Computed values

PBEsol gives CaLiBi in P4/nmm an elastic stiffness coefficient c13 of 22.47 GPa, an elastic stiffness coefficient c33 of 45.53 GPa, an elastic stiffness coefficient c44 of 26.75 GPa, a Poisson's ratio (Hill) of 0.209, a longitudinal wave speed c_L in a polycrystal of 3.510 km/s and an aggregate shear-wave velocity V_S of 2.129 km/s.
r2SCAN predicts that Sr2ZnSnO5 in Cmc2_1 has an energy spacing of the two uppermost valence bands of 0.03 eV.
r2SCAN+D3(BJ) predicts that C3H9In in P4_2/n (under 3 GPa) (remark: without LO-TO splitting) has an ω_max(Γ) of 3213 cm⁻¹.
PBEsol0 predicts that SnSiO4 in P312 (-3% biaxial strain in the (0001) plane) has a calculated bandgap energy of 4.3 eV.
r2SCAN+rVV10 predicts that Ta2Te2Se in C2/m has a density of states at the Fermi level with spin-orbit coupling of 0.41 per eV per atom.
optB88-vdW predicts that Cr2SiO4 in Fddd has a formation enthalpy of -2.2 eV per atom.
r2SCAN predicts that stage-1 LiC6 has an Im ε_inter at ħω = 0.5 eV of 4.9, an Im ε_inter at ħω = 0.75 eV of 1.2, an Im ε_inter at ħω = 1 eV of 0.49, an Im ε_inter at ħω = 1.25 eV of 0.23, an Im ε_inter at ħω = 1.5 eV of 0.12 and an Im ε_inter at ħω = 2 eV of 0.07.
r2SCAN+rVV10 shifted to the HSE06 gap predicts that Cs2Ga6Ge3Te14 in P-3m1 has a calculated absorption onset relative to the band gap of 0.83 eV, an E_onset (direct absorption, α = 10/μm) of 2.44 eV, a direct absorption coefficient at 589 nm of 3.6 per μm and an ideal solar conversion efficiency of a 0.5 micron thick PV cell without phonon-assisted absorption of 13.5 %.
r2SCAN and r2SCAN+rVV10 predicts that GeNF in Cmc21 (remark: signs depend on the cell's orientation) has an ionic Pockels tensor component r13^ion of 1.25 pm/V, an ionic Pockels tensor component r51^ion of 1.13 pm/V, an ionic Pockels tensor component r33^ion of 0.76 pm/V, an ionic Pockels tensor component r23^ion of 0.99 pm/V and an ionic Pockels tensor component r42^ion of 0.02 pm/V.
HSE06 predicts that the δ′-SrSiO3(10-2) surface in P2_1/c (terminated by O (out of SrO), with Sr (out of SrO) and Si beneath, from the bulk band edges) has a VBM depth below vacuum of 6.4 eV.
r2SCAN+rVV10 shifted to the HSE06 gap predicts that Y2SiBr2 in R-3m has a calculated absorption onset relative to the band gap of 0.46 eV, an E_onset (direct absorption, α = 10/μm) of 0.89 eV and an ideal solar conversion efficiency of a 0.5 micron thick PV cell without phonon-assisted absorption of 8.0 %.
r2SCAN+rVV10 gives TiOF2 in C222_1 (temperature: 600 K) a median v_g of heat-carrying phonons along the direction of lowest κ of 2.0 km/s and a median lifetime of heat-carrying phonons along the direction of lowest thermal conductivity of 4.5 ps.
SevenNet-0 (machine-learned potential) predicts that SrNi2Pb2 in I4/mmm (remark: doubtful: it relaxed to a cell whose proportions differ from the given one's by over 8%; without LO-TO splitting) has an ω_max(Γ) of 165 cm⁻¹.
SevenNet-0 (machine-learned potential) predicts that a neutral vanadium antisite on the Ti site in CrTiVSe4 in P1 (35-atom supercell, referenced to the pure elements) has a formation energy E_f of 1.2 eV.
r2SCAN+U predicts that ZnCoSnO4 in Imma has a hole effective mass along [100] of 1.4 mₑ and a hole effective mass along [010] of 1.5 mₑ.
r2SCAN gives HfZr5C5 in C2/m a r2SCAN work of adhesion W_ad to α-Al₂O₃(0001) of 1.22 J m-2 and a W_adh/(2γ_film) on a sapphire(0001) substrate calculated with r²SCAN of 0.33.
r2SCAN gives NpFe2Si2 in I4/mmm a bulk modulus B_0 of 107 GPa.
r2SCAN predicts that the YWN3(110) surface in C2/c (terminated by half a plane of N, with Y beneath) has a surface energy σ of 1.1 J m-2.
r2SCAN+U predicts that ZnFeSnO4 in P4_122 has a B/G ratio of 3.30, a longitudinal acoustic velocity of 6.05 km/s, a shear wave velocity of 2.81 km/s, a Debye velocity of 3.17 km/s, a Debye temperature T_D of 413 K and a κ_L,min of 1.2 W/mK.
r2SCAN + SOC predicts that Ac(CN2)I in P21/m has a spin splitting ΔE_VB of 0.00 meV, a valence-band spin-splitting coefficient α of 0.00 eV Å, a conduction-band spin splitting Δ_c of 0.00 meV and a k-linear conduction-band spin-splitting coefficient of 0.00 eV Å.
r2SCAN+SOC predicts that the MoPAs(110) surface in C2/m (film thickness 5.9 Å) has a density of states within about 0.2 eV of the Fermi energy of 0.531 states/eV per atom.
r2SCAN+rVV10 predicts that Rb4As3 in Cmcm has a mean Bader effective charge Q_B of Rb of 0.72 e and a mean Bader effective charge Q_B of As of -0.96 e.
r2SCAN gives Cu13P2 in P-1 a mean Bader effective charge Q_B of Cu of 0.09 e and a mean Bader effective charge Q_B of P of -0.59 e.
r2SCAN+rVV10 shifted to the HSE06 gap predicts that Cs2LiLuAs2 in Ibam has a refractive index for 589 nm light polarised parallel to the a-axis of 2.75, a n_b(589 nm) of 2.76 and a c-axis refractive index at 589 nm of 2.98.